DFT results

- Zr5NbMn6 (space group Immm): r2SCAN volume 19 Å³/atom
- SrCu intermetallic (space group R-3m), uniaxial strain ∥ [0001]: -3%: r2SCAN lowest optical phonon at the zone centre (negative if imaginary) 71.20 cm⁻¹
- β-Ga1.75In0.25O3/β-Al0.5In0.25Ga1.25O3 heterojunction (substrate: β-Ga1.75In0.25O3(010)): a dielectric-dependent hybrid with spin–orbit coupling electron barrier from the first layer into the second 0.427 eV, theoretical first layer's gap 4.747 eV, theoretical second layer's gap 5.067 eV
- RbLiHgBr4 (space group P21/m): r2SCAN+rVV10 shifted to the HSE06 gap onset of direct absorption at 1 per μm 3.33 eV, theoretical onset above band gap 0.03 eV, onset of direct absorption at 10 per μm 3.76 eV, direct absorption at 589 nm 0.00 per μm, efficiency of an ideal solar cell 0.5 μm thick by direct absorption 2.0 %
- molybdenum monosulfide (space group P6_3/m): r2SCAN+D4 volume 21 Å³/atom
- FrIn3Br8 (francium indium bromide) (space group P-3m1): r2SCAN+rVV10 mean electron mass 0.43 m_e
- L10 iron platinum: r2SCAN+DMFT at 600 K with a fixed double counting, paramagnetic paramagnet's gap by DMFT 0.0 eV
- AgAu5Zn8 intermetallic (space group I-4): r2SCAN electrons per atom (filled shells, Ag 4d) 9.9, band centre from the Fermi level (filled shells, Ag 4d) -4.89 eV, electrons per atom (filled shells, Au 5d) 9.8, band centre from the Fermi level (filled shells, Au 5d) -5.12 eV, electrons per atom (filled shells, Zn 3d) 10, band centre from the Fermi level (filled shells, Zn 3d) -7.77 eV